First-principles data

- Ag2 Al2 Y1 (space group I4/mmm, no. 139): DFT-LDA unit cell volume (Z = 2) 190.9 Å³
- Ga1 Se1 (space group Pnnm, no. 58): GGA-PBEsol (remark: doubtful: two programs disagree under PBEsol) unit cell volume (8 atoms) 205.5 Å³
- Cd4S3Te (space group Pm): GGA-PBEsol unit cell volume (8 atoms) 214.7 Å³, volume per atom 26.83 Å³
- Ba(N3)2 (space group I422): r2SCAN meta-GGA unit cell volume 240.2 Å³, number of atoms in the cell 14
- TlSe-type InGaTe₂ (space group I4/mcm, no. 140): GGA-PBEsol unit cell volume 453.0 Å³, number of formula units Z 4
- WC-type NbN (space group P-6m2, no. 187): GGA-PBEsol unit cell volume 21.19 Å³, number of formula units Z 1, volume per atom 10.59 Å³
- K1 O4 Os1 Rb2 (space group I4/mmm, no. 139): r2SCAN meta-GGA unit cell volume (Z = 2) 309.0 Å³, volume per atom 19.31 Å³
- Co3 Ni1 Si8 (space group Cmmm, no. 65): GFN1-xTB (tight binding) unit cell volume 333.4 Å³, number of formula units Z 2
- Nb5Fe6Al (space group Immm): r2SCAN meta-GGA unit cell volume (24 atoms) 339.4 Å³
- I1 La1 O1 (space group P4/nmm, no. 129): PET-OMat-S (machine-learned potential) unit cell volume (6 atoms) 170.2 Å³
- MnRh6Zn (space group P4/mmm): r2SCAN meta-GGA unit cell volume (Z = 1) 109.3 Å³
- LiInCu4 (space group F-43m): GGA-PBEsol unit cell volume (24 atoms) 327.9 Å³